Simulation summary

| crystal | space group | case | method | remark | formation energy with Fermi level in mid gap [eV] |
|---|---|---|---|---|---|
| monoclinic AgCuO2 | C2/m | N substituting for O (NO), atomic chemical potentials pinned by the products of host decomposition | r2SCAN with HSE06 band edges | further charges may be stable | 4.26 |